Computed values

Calculations on electron carriers in Nb₂C (space group P-3m1, no. 164) with r²SCAN with spin–orbit coupling (remark: The undoped crystal's own electrons and holes change the coefficient by 10 μV/K or more up to 10²¹ per cm³ at 300 K, up to 10²¹ at 600 K and up to 10²¹ at 900 K, and the second set's often at heavier doping and lower temperature too. Those values hang on the overlap, and on giving electrons and holes the same relaxation time. r2SCAN can close a real gap. HSE06 gives these bands no gap) yield a peak relaxation-time-normalized power factor at 300 K of 13 ×10¹⁰ W/(m K² s), a peak relaxation-time-normalized power factor at 600 K of 38 ×10¹⁰ W/(m K² s) and a peak relaxation-time-normalized power factor at 900 K of 54 ×10¹⁰ W/(m K² s).